First-principles data

formula & symmetry & functional & result \\
\hline
Cu$_{4}$RhTi & #216 & r²SCAN+rVV10 & volume of the conventional unit cell 296.6 Å³; number of formula units Z 4 \\
YCuZnAl2 & I4mm & N12 & unit-cell volume (10 atoms) 174.0 Å³; volume per atom 17.40 Å³ \\
Be$_{2}$MgSe$_{3}$ & #5 & r2SCAN & cell volume V (Z = 4) 478.3 Å³ \\
Al$_{2}$La$_{2}$ZnMg & #71 & SOGGA & volume of the unit cell 286.0 Å³; number of formula units Z 2 \\
cadmium chloride & #166 & LDA & volume of the conventional unit cell (hexagonal axes, Z = 3) 205.2 Å³; volume per atom 22.80 Å³ \\
cesium arsenide & #185 & LDA & volume of the unit cell (Z = 6) 1002 Å³ \\
PaLiCl$_{6}$ & #12 & r²SCAN+rVV10 & cell volume (Z = 2) 420.3 Å³ \\
AuRb$_{2}$F & #166 & r²SCAN-L & conventional cell volume (hexagonal axes, 12 atoms) 364.3 Å³ \\